First-principles data

| Formula | Symmetry | System | Method | Remark | Result | measured |
|---|---|---|---|---|---|---|
| Al40O60 glass | - | interstitial Ca (Ca_i), average over sites | HSE06 hybrid DFT | this method missed its lab check; a learned potential made the glass; only 2 of 6 sites gave a value | vertical trap level above the valence band edge for q = +1 → +2 2.19 eV; vertical trap depth below the conduction band edge for q = +1 → +2 3.31 eV; vertical trap level above the valence band edge for q = 0 → +1 2.98 eV; vertical trap depth below the conduction band edge for q = 0 → +1 2.37 eV | - |
| AgSbS2 (silver antimony sulfide) | P2/c, monoclinic | - | HSE06 hybrid DFT | - | calculated bandgap energy 1.2 eV | AgSbS2 (phase not stated): band gap = 1.72 eV |
| Al5PAs2Sb2 | Imm2, orthorhombic | - | r2SCAN meta-GGA | - | effective mass of electrons 0.25 m_e | - |
| Al5Ba3(10-10) surface | P6_3/mmc, hexagonal | outermost layer 2 Ba, subsurface 2 Al | r2SCAN meta-GGA | - | vacuum work function 2.2 eV | - |